Simulation summary

CuHg₂AlSe₄ (space group I-4); r²SCAN+rVV10; rms displacement along one axis at 298 K (Cu): 0.143 Å; rms displacement along one axis at 298 K (Hg): 0.171 Å; rms displacement along one axis at 298 K (Al): 0.107 Å; rms displacement along one axis at 298 K (Se): 0.119 Å
Ti₂B₃ (space group Cmcm); DFT (r2SCAN); rms displacement along one axis at 298 K (Ti): 0.047 Å; rms displacement along one axis at 298 K (B): 0.058 Å
Ni₂HfGa (space group Fm-3m); DFT (r2SCAN); rms displacement along one axis at 298 K (Ni): 0.112 Å; rms displacement along one axis at 298 K (Hf): 0.085 Å; rms displacement along one axis at 298 K (Ga): 0.084 Å
rammelsbergite (NiAs2) (space group Pnnm); DFT (r2SCAN); rms displacement along one axis at 298 K (Ni): 0.067 Å; rms displacement along one axis at 298 K (As): 0.072 Å